Q: What does r2SCAN+rVV10 give for C12H18MoN6O3 (space group R-3)?
A: The V_zz at the Mo nucleus is 11.3 ×10²¹ V/m², the EFG asymmetry parameter η at the Mo site is 0.00, the absolute value of the nuclear quadrupole coupling constant of molybdenum is 5.99 MHz, the position of the highest-frequency peak in the molybdenum NQR spectrum is 1.80 MHz, the V_zz at the O nucleus is 2.78 ×10²¹ V/m² and the EFG asymmetry parameter η at the O site is 0.24.

Q: What does r2SCAN+rVV10 give for BaAg2Sb2 (space group P4/nmm)?
A: The V_zz at the Ba nucleus is 2.77 ×10²¹ V/m², the EFG asymmetry parameter η at the Ba site is 0.00, the absolute value of the nuclear quadrupole coupling constant of barium is 15.8 MHz and the position of the highest-frequency peak in the barium NQR spectrum is 7.91 MHz.

Q: What does r2SCAN meta-GGA give for Mg3NiIn (space group C2/m, monoclinic)?
A: The V_zz at the Ni nucleus is 2.39 ×10²¹ V/m², the EFG asymmetry parameter η at the Ni site is 0.40, the absolute value of the nuclear quadrupole coupling constant of nickel is 9.37 MHz, the position of the highest-frequency peak in the nickel NQR spectrum is 4.81 MHz, the V_zz at the In nucleus is 19.9 ×10²¹ V/m² and the EFG asymmetry parameter η at the In site is 0.34.

Q: What does r2SCAN+rVV10 give for AuSnPSe3 (space group P-1, triclinic)?
A: The V_zz at the Sn nucleus is -12.3 ×10²¹ V/m², the EFG asymmetry parameter η at the Sn site is 0.40, the V_zz at the P nucleus is -8.42 ×10²¹ V/m² and the EFG asymmetry parameter η at the P site is 0.12.

Q: What does r2SCAN meta-GGA give for Y2InGa (space group P4/mmm, tetragonal)?
A: The V_zz at the Y nucleus is 0.13 ×10²¹ V/m², the EFG asymmetry parameter η at the Y site is 0.00, the V_zz at the In nucleus is -8.16 ×10²¹ V/m², the EFG asymmetry parameter η at the In site is 0.00, the absolute value of the nuclear quadrupole coupling constant of indium is 152 MHz and the position of the highest-frequency peak in the indium NQR spectrum is 25.4 MHz.

Q: What does r2SCAN meta-GGA give for NaCrTiS4 (space group Cm, monoclinic)?
A: The V_zz at the Na nucleus is -0.71 ×10²¹ V/m², the EFG asymmetry parameter η at the Na site is 0.37, the absolute value of the nuclear quadrupole coupling constant of sodium is 1.79 MHz, the position of the highest-frequency peak in the sodium NQR spectrum is 0.913 MHz, the V_zz at the Cr nucleus is 1.34 ×10²¹ V/m² and the EFG asymmetry parameter η at the Cr site is 0.82.

Task: estimate the r2SCAN+rVV10 result for NaTl2PaS4 (space group P2/m, monoclinic).
Answer: V_zz at the Na nucleus -0.33 ×10²¹ V/m², EFG asymmetry parameter η at the Na site 0.84, absolute value of the nuclear quadrupole coupling constant of sodium 0.835 MHz, position of the highest-frequency peak in the sodium NQR spectrum 0.464 MHz, V_zz at the Pa nucleus 25.8 ×10²¹ V/m² and EFG asymmetry parameter η at the Pa site 0.76

Task: estimate the r2SCAN meta-GGA result for LaYO2Se (space group P21/m).
Answer: V_zz at the Se nucleus 3.99 ×10²¹ V/m² and EFG asymmetry parameter η at the Se site 0.86

Task: estimate the r2SCAN meta-GGA result for Rb3Nb3O6(BO3)2 (space group P31m, trigonal).
Answer: V_zz at the Rb nucleus 4.40 ×10²¹ V/m², EFG asymmetry parameter η at the Rb site 0.53, absolute value of the nuclear quadrupole coupling constant of rubidium 14.2 MHz, position of the highest-frequency peak in the rubidium NQR spectrum 7.42 MHz, V_zz at the Nb nucleus -2.00 ×10²¹ V/m² and EFG asymmetry parameter η at the Nb site 0.77

Q: What does r2SCAN+rVV10 give for PdSe2O5 (space group C2/c)?
A: The V_zz at the Se nucleus is -38.8 ×10²¹ V/m² and the EFG asymmetry parameter η at the Se site is 0.34.

Task: estimate the r2SCAN+U+rVV10 result for K2TlTiBr6 (space group P-1, triclinic).
Answer: V_zz at the Ti nucleus 8.29 ×10²¹ V/m², EFG asymmetry parameter η at the Ti site 0.28, absolute value of the nuclear quadrupole coupling constant of titanium 49.5 MHz and position of the highest-frequency peak in the titanium NQR spectrum 10.5 MHz

Task: estimate the r2SCAN+rVV10 result for Pb2Cu(OH)2Cl3 (space group I4_1/acd, tetragonal).
Answer: V_zz at the O nucleus 9.72 ×10²¹ V/m², EFG asymmetry parameter η at the O site 0.07, absolute value of the nuclear quadrupole coupling constant of oxygen 6.02 MHz, position of the highest-frequency peak in the oxygen NQR spectrum 1.80 MHz, V_zz at the H nucleus 4.04 ×10²¹ V/m² and EFG asymmetry parameter η at the H site 0.00

Task: estimate the r2SCAN meta-GGA result for CaCuP (space group I4_1md, tetragonal).
Answer: V_zz at the Ca nucleus 0.82 ×10²¹ V/m², EFG asymmetry parameter η at the Ca site 0.85, absolute value of the nuclear quadrupole coupling constant of calcium 0.810 MHz, position of the highest-frequency peak in the calcium NQR spectrum 0.160 MHz, V_zz at the Cu nucleus 11.3 ×10²¹ V/m² and EFG asymmetry parameter η at the Cu site 0.00

Task: estimate the r2SCAN meta-GGA result for Rb2SrP2O7 (space group C2/c, monoclinic).
Answer: V_zz at the Rb nucleus -3.62 ×10²¹ V/m², EFG asymmetry parameter η at the Rb site 0.21, absolute value of the nuclear quadrupole coupling constant of rubidium 11.7 MHz, position of the highest-frequency peak in the rubidium NQR spectrum 5.89 MHz, V_zz at the Sr nucleus -2.33 ×10²¹ V/m² and EFG asymmetry parameter η at the Sr site 0.96

Task: estimate the r2SCAN meta-GGA result for Ni2Rh5Pt2 (space group C2/m, monoclinic).
Answer: V_zz at the Ni nucleus -0.73 ×10²¹ V/m², absolute value of the nuclear quadrupole coupling constant of nickel 2.85 MHz and position of the highest-frequency peak in the nickel NQR spectrum 1.42 MHz

Task: estimate the r2SCAN+rVV10 result for AuTa2Se6 (space group C2/m, monoclinic).
Answer: V_zz at the Ta nucleus 11.4 ×10²¹ V/m², EFG asymmetry parameter η at the Ta site 0.85, absolute value of the nuclear quadrupole coupling constant of tantalum 876 MHz and position of the highest-frequency peak in the tantalum NQR spectrum 173 MHz